- L12 PdCu$_3$: r²SCAN-L volume of the unit cell 50.72 Å³, number of atoms in the cell 4, volume per atom 12.68 Å³
- YAH (YAlO$_3$): GGA-PBE volume of the unit cell (Z = 2) 120.0 Å³